Computed values

Crystal & Space group & Functional & Remark & ΔE$_{mix}$ vs. R$\bar{3}$m Fr$_4$HgP$_2$ and R$\bar{3}$m Fr$_4$HgAs$_2$ [meV atom⁻¹] \\
\hline
Fr$_8$Hg$_2$AsP$_3$ & Pm, #6 & r2SCAN+D4+SOC & doubtful: it includes the strain energy of another functional's geometry & 0.437 \\